First-principles data

- KClO2 [No. 63]: r²SCAN volumetric mass density 2.48 g/cc, decomposition energy (negative if stable) 362 meV/atom, atomisation energy per atom 2.73 eV atom⁻¹
- TlCa2AsTe4 [Cm]: r²SCAN volumetric mass density 5.60 g/cc, atomisation energy per atom 3.24 eV atom⁻¹